- Mo₂Nb₄Ta₃ (#12): r2SCAN volume 17 Å³ per atom
- Ga₂OF₄ (#9): PBEsol volume 11 Å³ per atom
- GaPd₈ (#139): HSE12 volume 15 Å³ per atom
- ordered In₀.₅Ga₀.₅P₀.₅As₀.₅ (#17): vdW-DF3-opt2 volume 24 Å³ per atom